Computed values

According to r2SCAN, Ca4MgO5 (space group #166) has a total spin moment of 0.00 μB per formula unit.
At the r2SCAN level, La5AlSi2O13 (space group #6) shows a total spin moment of 0.00 μB per formula unit.
At the r2SCAN level, LiCu2Mn5Te8 (space group #115) shows a total spin moment of 22.00 μB per formula unit.
At the r2SCAN level, Nb5B3 (space group #62) shows a total spin moment of 0.00 μB per formula unit.
At the r2SCAN level, ZnGeC (space group #2) shows a total spin moment of 0.00 μB per formula unit.
According to r2SCAN, Na4HgF7 (space group Cm) has a total spin moment of 1.00 μB per formula unit.
At the r2SCAN level, Fe5Co4Sn (space group #166) shows a total spin moment of 21.97 μB per formula unit.
At the r2SCAN+rVV10 level, hexagonal U3O8 shows a total spin moment of 0.00 μB per formula unit.
According to optB86b-vdW, SrPb3S4 (space group R-3m) has a total spin moment of 0.00 μB per formula unit.
At the PBEsol level, Ga3FeO6 (space group #146) (remark: another spin order may be lower) shows a total spin moment of 5.0 μB per formula unit.
According to HSE06, K2ZnSiS4 (space group #70) has a total spin moment of 0.00 μB per formula unit.
At the r2SCAN level, Ba2InOsO6 (space group Fm-3m) shows a total spin moment of 0.00 μB per formula unit.